First-principles data

S in place of Si at the interface of Er3Si5(0001) on Si(111), 1.3×10¹⁴ per cm² by r2SCAN (remark: a lone dopant may differ; an idealized interface; this method failed its lab check) → n-type Schottky barrier height 0.08 eV, p-type SBH 0.70 eV